First-principles data

Co2Pt2Ni3 [C2/m] by PBEsol+DMFT => Sommerfeld constant 108.43 mJ/(mol K²)
V$_3$NbAl$_2$N$_2$ [P3m1], -3% biaxial strain in the (11-20) plane by PBEsol+DMFT => Sommerfeld constant 12.960 mJ/(mol K²)
CoPtSi [F-43m] by PBEsol+DMFT => Sommerfeld constant 4.308 mJ/(mol K²)
CrNi [P4/mmm] by PBEsol+DMFT => Sommerfeld constant 8.190 mJ/(mol K²)
CoNi3Se4 [P-43m], -0.5% biaxial strain in the (110) plane by PBEsol+DMFT => Sommerfeld constant 29.952 mJ/(mol K²)
Rh$_3$Ni$_4$, (001)-oriented slab, about 12 Å thick ({100} on the underlying cubic axes), with Ru for the outermost Rh by PBEsol+DMFT => Sommerfeld constant 55.293 mJ/(mol K²)
Co$_2$AlGe$_2$ [P$\bar{3}$m1] by PBEsol+DMFT => Sommerfeld constant 4.780 mJ/(mol K²)
Hf$_3$NbC$_2$Si$_2$ [P3m1] by PBEsol+DMFT => Sommerfeld constant 9.432 mJ/(mol K²)
Li$_2$Ni$_4$AsP$_3$ [Amm2] by PBEsol+DMFT => Sommerfeld constant 13.05 mJ/(mol K²)
Zr$_2$FeSi$_2$ [P4/mbm] by PBEsol+DMFT => Sommerfeld constant 9.670 mJ/(mol K²)
VWGeSi$_3$ [P4mm] by PBEsol+DMFT => Sommerfeld constant 5.046 mJ/(mol K²)
Nb2V3W3 [Cmmm] by PBEsol+DMFT => Sommerfeld constant 27.320 mJ/(mol K²)
TiAsSe$_4$ [P2/m] by PBEsol+DMFT => Sommerfeld constant 6.504 mJ/(mol K²)
TbNiSb$_2$ [P4/nmm], (100) slab, 6.4 Å film by PBEsol+DMFT => Sommerfeld constant 8.048 mJ/(mol K²)
VPt [Pm$\bar{3}$m] by PBEsol+DMFT => Sommerfeld constant 31.24 mJ/(mol K²)
HoTiGe [P4/nmm] by PBEsol+DMFT => Sommerfeld constant 7.527 mJ/(mol K²)